At the r²SCAN+rVV10 level, NpS5Tl5 (P-1) shows a magnetic moment per atom of 0.00 μB per atom.

At the HSE06 level, CoMn2Zn (P4mm) (at 5 GPa) (remark: doubtful: it relaxed to a cell whose proportions differ from the given one's by over 8%) shows a calculated band gap E_g of 0.00 eV.

According to r²SCAN, Zr2Zn2C (R-3m) has a ratio of absorption cross-section to particle volume for a small sphere suspended in water at wavelengths of 400 to 700 nm of 13 μm²/μm³ and a ratio of absorption cross-section to particle volume for a small sphere suspended in water at wavelengths of 700 to 1350 nm of 3.0 μm²/μm³.

At the r²SCAN+rVV10 level, CrRh (Pmma) (at 4 GPa) shows an average DOS within approximately ±0.2 eV of the Fermi level of 0.970 states/eV per atom and a mean magnitude of the group velocity on the Fermi surface of 3.682 10⁵ m/s.

At the DD-RSH-CAM level, S vacancy in Sr2SnS4 (Ama2) (site 4b at 0.25 0.07 0.81) shows a transition level (+2/0) above E_v of 1.76 eV and a transition level (+2/0) below E_c of 2.56 eV.

At the HSE06+SOC level, electrons in Ba2SrSeO6 (Fm-3m) shows a maximum S²σ/τ at 300 K of 7.3 ×10¹⁰ W/(m K² s), a maximum S²σ/τ at 600 K of 23 ×10¹⁰ W/(m K² s) and a maximum S²σ/τ at 900 K of 40 ×10¹⁰ W/(m K² s).

At the r²SCAN+rVV10 level, a-In-Sn-Zn-Al-O (cation ratio In:Sn:Zn:Al = 67:18:9:6) (remark: a learned potential made the glass) shows a high-frequency dielectric constant ε_∞ of 4.41 and a static relative permittivity of 15.5.

At the PBEsol level, a two-dimensional structure of Se2SnZn (remark: doubtful) shows a VBM depth below vacuum of 5.28 eV.

According to r²SCAN, AsCaCu (P6_3/mmc) has an ε(0) of 20.8.

At the r²SCAN+U level, MnO4Zn3 (P-43m) (temperature: 300) shows a four-phonon contribution to the total scattering rate of heat-carrying phonons at 300 K (BTE, r2SCAN+U) of 15.6 %, a MFP above which phonons contribute half of κ_L at 300 K from the Boltzmann transport equation with r²SCAN+U of 97.6 nm and an increase in κ_L for isotopically pure versus natural material at 300 K in r2SCAN+U of 6.6 %.

At the r²SCAN level, wurtzite magnesium telluride (P6_3mc) (+1.8% shear strain between [1-100] and [11-20]) shows a hole effective mass m_h* harmonically averaged over directions of 0.507 m₀, a strain energy per atom of 0.446 meV/atom and a shearing stress (τ) of 0.234 GPa.

At the r²SCAN level, CuZn2GaS4 (I-42m) (at 300 K) shows a frequency at which the normalised accumulated lattice thermal conductivity for 100 nm crystallites reaches 50% of 61 1/cm and a frequency at which the normalised accumulated lattice thermal conductivity for 100 nm crystallites reaches 90% of 133 1/cm.

According to r²SCAN, Ba2GaPd3 (Cmcm) has an enthalpy of formation of -0.60 eV per atom.

At the PET-OMat-S (machine-learned potential) level, MnV11 (Immm) shows a volume per atom of 13.1 A^3/atom.

According to r²SCAN with HSE06 band edges, interstitial H in LaPS (Pnma) (in the growth that favours it most) (remark: further charges may be stable) has a formation energy E_f of the defect with charge +1 for a Fermi level at the top of the valence band of 0.73 eV and a formation energy E_f of the defect with charge -1 for a Fermi level at the top of the valence band of 2.37 eV.

At the r²SCAN+DMFT at 600 K with a fixed double counting level, CrB-type manganese monoboride shows a relative DMFT spectral weight of the magnetic ions at the poorer gap edge (taken as 0 for no gap or a gap set by a wide band) of 0.00 %.

According to r²SCAN, Bi3CoNi2O8(111) surface (Pmc2_1) has a surface energy per unit area of 0.76 J/m^2.

At the r²SCAN+rVV10 with HSE06 band edges level, a Te-on-Zn antisite in ordered ZnTe0.5Se0.5 (I-42d) shows an unpaired-spin count for q = +2 of 0.00, an unpaired-spin count for q = +1 of 1, an unpaired-spin count for q = 0 of 0.00, an unpaired-spin count for q = -1 of 1 and an unpaired-spin count for q = -2 of 0.00.

At the rev-vdW-DF2 level, ordered AlSe0.5S0.5 (Cm) shows a K_0 of 23 GPa.

At the r²SCAN level, HfRh3Sc2Si3 (Amm2) shows an electric field gradient V_zz at Sc of -0.57 ×10²¹ V/m², a (V_xx − V_yy)/V_zz at the Sc site of 0.11, a magnitude of C_Q(Sc) of 3.05 MHz, a highest Sc NQR frequency of 0.653 MHz, an electric field gradient V_zz at Hf of 2.72 ×10²¹ V/m² and a (V_xx − V_yy)/V_zz at the Hf site of 0.06.

According to r²SCAN, CrTiV (Cmcm) has an occupation n_3d per Ti atom of 2.9, a Ti 3d-band center vs. E_F (occupied states) of -1.53 eV, an occupation n_3d per V atom of 4.0, a V 3d-band center vs. E_F (occupied states) of -1.38 eV, an occupation n_3d per Cr atom of 5.2 and a Cr 3d-band center vs. E_F (occupied states) of -1.60 eV.

According to r²SCAN+SOC, FeIr3 (Cmmm) has a magnetocrystalline anisotropy constant of 2.81 MJ/m³ and an anisotropy energy E_ani of 0.97 meV per magnetic atom.

According to r²SCAN+rVV10, monoclinic diarsenic triselenide (P2_1/c) (at 300 K) has a percentage ratio of third-order to harmonic forces under classical thermal sampling of 17, a % of heat-carrying phonon scattering from 4ph processes of 8 and a 100 × κ_C/(κ_P + κ_C) of 4.

At the r²SCAN level, Al2S2Se (Cc) (on the lattice of Ga2S2Se) shows a calculated band gap E_g of 3.40 eV.